Simulation summary

DFT (r2SCAN) run on Hf3TaZn2 [P4/mmm, No. 123] finished: intraband plasma frequency = 4.14 eV, r.m.s. Fermi speed = 4.13 ×10⁵ m/s, interconnect figure of merit ρλ = 12.5 ×10⁻¹⁶ Ω m², lowest plasma frequency ω_p = 1.64 eV, highest plasma frequency ω_p in any direction = 4.94 eV, ρλ product along the best axis = 8.98 ×10⁻¹⁶ Ω m²
DFT (r2SCAN) run on Co2CrGa [P4/mmm] finished: intraband plasma frequency = 3.62 eV, r.m.s. Fermi speed = 2.97 ×10⁵ m/s, interconnect figure of merit ρλ = 12.7 ×10⁻¹⁶ Ω m², lowest plasma frequency ω_p = 3.59 eV, highest plasma frequency ω_p in any direction = 3.67 eV, ρλ product along the best axis = 12.5 ×10⁻¹⁶ Ω m²
DFT (r2SCAN) run on Zr3PdZn2 [P4mm, No. 99] finished: intraband plasma frequency = 3.04 eV, r.m.s. Fermi speed = 3.05 ×10⁵ m/s, interconnect figure of merit ρλ = 18.4 ×10⁻¹⁶ Ω m², lowest plasma frequency ω_p = 2.19 eV, highest plasma frequency ω_p in any direction = 3.39 eV, ρλ product along the best axis = 14.8 ×10⁻¹⁶ Ω m²
DFT (r2SCAN) run on Zr6RhAu [Pm-3, No. 200] finished: intraband plasma frequency = 3.72 eV, r.m.s. Fermi speed = 2.88 ×10⁵ m/s, interconnect figure of merit ρλ = 11.3 ×10⁻¹⁶ Ω m²